Computed values

compound; space group; functional; result; lab value
VNiSi; Pnma; r2SCAN; "energy above hull 0.0 meV/atom; cohesive energy 5.28 eV/atom; states at Fermi level 0.24 per eV per atom; unenhanced Sommerfeld coefficient 1.71 mJ/(mol K²); density 6.26 g/cm³"; -
Ti2Pt2SnSi; P-4m2; r2SCAN; "mean linear thermal expansion coefficient at 300 K 6.849 10⁻⁶/K; mean Grüneisen parameter at 300 K 1.631; heat capacity at constant pressure at 300 K 138.54 J/(mol K); entropy at 298.15 K 177.18 J/(mol K)"; -
CaYRh₂; P4/mmm; PBEsol+DMFT; electronic heat capacity coefficient γ 3.312 mJ/(mol K²); -
ScCdPd4; F-43m; PBEsol+DMFT; electronic heat capacity coefficient γ 5.802 mJ/(mol K²); -
SrAl2SiO3N2; P212121; r2SCAN; "isochoric heat capacity (50 K) 20.7 J/(mol K); isochoric heat capacity (100 K) 54.9 J/(mol K); isochoric heat capacity (200 K) 108.9 J/(mol K); isochoric heat capacity (298 K) 145.8 J/(mol K); isochoric heat capacity (600 K) 196.2 J/(mol K); isochoric heat capacity (1000 K) 213.3 J/(mol K)"; -
zircon-type ScVO₄; I4₁/amd; r2SCAN; "mean linear thermal expansion coefficient at 300 K 5.280 10⁻⁶/K; mean Grüneisen parameter at 300 K 1.006; heat capacity at constant pressure at 300 K 109.80 J/(mol K); entropy at 298.15 K 107.40 J/(mol K)"; linear thermal expansion coefficient = 3.9 10⁻⁶/K (zircon, along a, 293 to 1473 K, high-temperature XRD)
La₃Pd₄Sn₆; Pnma; r2SCAN; "energy above hull 0.0 meV/atom; cohesive energy 4.54 eV/atom; states at Fermi level 0.41 per eV per atom; unenhanced Sommerfeld coefficient 12.5 mJ/(mol K²); density 8.28 g/cm³; formation energy with spin-orbit coupling -0.865 eV/atom"; -
beta-PtO₂; -; r2SCAN; "mean linear thermal expansion coefficient at 300 K 4.714 10⁻⁶/K; mean Grüneisen parameter at 300 K 1.220; heat capacity at constant pressure at 300 K 52.68 J/(mol K); entropy at 298.15 K 47.52 J/(mol K)"; -